tetragonal GaIrNiTa [I-4m2] by r2SCAN => imaginary dielectric function ε2 (interband only) at 0.5 eV 11, imaginary dielectric function ε2 (interband only) at 0.75 eV 17, imaginary dielectric function ε2 (interband only) at 1 eV 18, imaginary dielectric function ε2 (interband only) at 1.25 eV 25, imaginary dielectric function ε2 (interband only) at 1.5 eV 33, imaginary dielectric function ε2 (interband only) at 2 eV 34
rhombohedral Sc3O [R-3c] by HSE06 => theoretical electronic band gap 0.00 eV
indium orthovanadate-I, p-type transport by r²SCAN + spin-orbit coupling => thermoelectric power (TEP) at room temperature with doping of 1e+18 per cubic centimetre 660 μV K⁻¹, thermoelectric power (TEP) at room temperature with doping of 1e+19 per cubic centimetre 462 μV K⁻¹, thermoelectric power (TEP) at room temperature with doping of 1e+20 per cubic centimetre 268 μV K⁻¹, thermoelectric power (TEP) at room temperature with doping of 1e+21 per cubic centimetre 101 μV K⁻¹
PbY2O2 [I4/mmm] by r2SCAN => theoretical electronic band gap 0.00 eV
rhombohedral Ba4N2HCl [R-3m] by r²SCAN+rVV10 => elastic modulus c11 71.6 GPa, elastic modulus c12 27.8 GPa, elastic modulus c13 25.9 GPa, elastic modulus c33 66.3 GPa, elastic modulus c44 23.1 GPa, elastic modulus c14 -8.1 GPa
orthorhombic BiCrSe3O9 [P212121] by r²SCAN+U => average Bader volume per Bi atom 18.7 Å³, average Bader volume per Cr atom 7.7 Å³, average Bader volume per Se atom 16.2 Å³, average Bader volume per O atom 14.8 Å³
Sr2ZnGe2O7 [P-421m] by r2SCAN => r.m.s. amplitude of thermal vibration of O along the c-axis at T = 298 K 0.092 Å, rms displacement of O perpendicular to c at 298 K 0.118 Å
trigonal HfSc2N3 [P-3m1] by r2SCAN => density 7.51 g/cc, energy relative to the most stable decomposition products 13 meV/atom, cohesive energy Ec 6.95 eV per atom, DOS at EF 0.17 per eV per atom